DFT results

r²SCAN+rVV10 predicts that Ti5MnS10 (space group P-3m1, #164) has a unit-cell volume (16 atoms) of 295.8 Å³.
r²SCAN+U gives InCoLaO5 (space group P21/c, #14) a unit-cell volume (64 atoms) of 773.1 Å³.